Calculated properties

Pt₂Te (space group #194) by r²SCAN => volume of the unit cell 117.4 Å³, number of formula units Z 2
ThRh₂Si₂ (space group #139) by PBEsol => volume of the unit cell 167.2 Å³, number of atoms in the cell 10
Ba4In3Ga3Si2 (space group Imm2) by r2SCAN+SOC => volume of the unit cell 737.4 Å³, number of formula units Z 2
In₄Al₃GaO₁₂ (space group #2) by PBEsol => volume of the unit cell 200.2 Å³, number of formula units Z 1
LiAlO₂ (space group #166) by HSE06 => volume of the unit cell (hexagonal axes, Z = 3) 116.0 Å³
TiBe₂ (space group #191) by PBE => volume of the unit cell (Z = 1) 34.20 Å³
UCoP2 (space group P4/nmm) by PBEsol => volume of the unit cell 120.8 Å³, number of atoms in the cell 8, volume per atom 15.09 Å³
ordered In₀.₇₅Ga₀.₂₅P (space group #38) by MACE-MPA-0 (machine-learned potential) => volume of the unit cell (16 atoms) 404.5 Å³